Calculated properties

| compound | space group | functional | result |
|---|---|---|---|
| YScAl6 | P4/mmm | DFT-r2SCAN | volume of the conventional unit cell 144.4 Å³; number of formula units Z 1 |
| MgAgZn | I4mm | DFT-r2SCAN | volume of the conventional unit cell (Z = 2) 100.7 Å³ |
| Mo2Pd5Ir | Amm2 | DFT-PBEsol | volume of the conventional unit cell 232.1 Å³; number of formula units Z 2; volume per atom 14.51 Å³ |
| lanthanum aluminium oxide | I4/mcm | DFT-r2SCAN | volume of the conventional unit cell (20 atoms) 218.0 Å³ |